Cs4Rb3Ni2F11 (I4mm, No. 107) was studied in r2SCAN+U, where its calculated E_g^dir equals 5.10 eV.

Within r2SCAN+rVV10, NH4Br (P-43m) is found to have a magnetic moment of 0.00 μ_B/atom.

UCo2P2 (I4/mmm, No. 139) was studied in DFT (r2SCAN), where its highest magnetic moment on any atom equals 2.16 μ_B, its magnetization equals 0.35 T, its Fermi-level spin polarization magnitude equals 18 % and its energy gain of the FM state over the most stable alternative spin configuration equals -28.4 meV per magnetic atom.

KPt2Se3 (R-3m, No. 166) was studied in r2SCAN+rVV10, where its density ρ equals 7.41 g cm⁻³, its decomposition energy ΔE_d (compound minus competing phases) equals -35 meV/atom and its cohesive energy of the solid equals 4.26 eV/atom.